Q: What does EAM (force field) give for the Pt-Au compound PtAu3 in No. 12?
A: The conventional cell volume is 131.4 Å³ and the number of formula units Z is 2.

Q: What does DFT-r2SCAN give for NaCuC2N2 in No. 12?
A: The unit cell volume (12 atoms) is 194.0 Å³.

Q: What does DFT-r2SCAN give for TaAsP in C2/m?
A: The cell volume V (12 atoms) is 205.1 Å³.

Q: What does DFT-PBE give for TaW2Nb2 in I4/mmm?
A: The cell volume V (10 atoms) is 172.2 Å³.

Task: estimate the DFT-PBEsol result for the cesium potassium selenide CsKSe in No. 129.
Answer: unit-cell volume (6 atoms) 229.5 Å³

Task: estimate the r2SCAN+rVV10 result for GeIrSe in No. 14.
Answer: cell volume V (Z = 4) 214.0 Å³

Task: estimate the rigid-ion Morse (force field) result for hollandite TiO2 in I4/m.
Answer: cell volume (24 atoms) 312.6 Å³

Q: What does DFT-r2SCAN give for eulytite (bismuth orthosilicate)?
A: The cell volume V (Z = 4) is 1096 Å³.